DFT results

HSE06 gives triclinic Bi3TaO7 (P-1, triclinic) a calculated min. direct gap of 3.93 eV, a calculated band gap with SOC of 3.36 eV and a calculated lowest direct bandgap including spin-orbit interaction of 3.41 eV.
r2SCAN+rVV10 predicts that monoclinic Li4BeI6 (Cc, monoclinic) has a calculated min. direct gap of 4.45 eV and a calculated band gap with SOC of 4.19 eV.
HSE06 predicts that orthorhombic Rb2RuO4 (Pnma, orthorhombic) has a calculated min. direct gap of 2.69 eV.
HSE06 predicts that orthorhombic Bi2GeS4 (Pnma, orthorhombic) has a calculated min. direct gap of 1.45 eV, a calculated band gap with SOC of 0.97 eV and a calculated lowest direct bandgap including spin-orbit interaction of 1.06 eV.
HSE06 predicts that LiLa2IrO6 (P21/c) has a calculated min. direct gap of 1.61 eV.
HSE06 predicts that monoclinic RbNaMnCl4 (P2_1/m, monoclinic) has a calculated min. direct gap of 5.26 eV.
r2SCAN+rVV10 gives triclinic C16H16CuN4O8 (P-1, triclinic) a calculated min. direct gap of 0.91 eV.
HSE06 predicts that rhombohedral Cs2LiRh3F12 (R-3m, rhombohedral) has a calculated min. direct gap of 3.46 eV, a calculated band gap with SOC of 3.31 eV and a calculated lowest direct bandgap including spin-orbit interaction of 3.31 eV.
HSE06 gives tetragonal LiGa(SeO3)2 (I-42d, tetragonal) a calculated min. direct gap of 6.14 eV and a calculated band gap with SOC of 6.10 eV.
HSE06 gives orthorhombic Si3N4 (Pnma, orthorhombic) a calculated min. direct gap of 5.46 eV. Measurements on Si3N4 (γ, spinel, Fd-3m) find a band gap of 5.05 eV.
HSE06 gives trigonal Cd3Te2S (P3m1, trigonal) a calculated min. direct gap of 0.98 eV and a calculated band gap with SOC of 0.68 eV.
HSE06 gives monoclinic K3MnCl6 (P2_1/c, monoclinic) a calculated min. direct gap of 1.86 eV.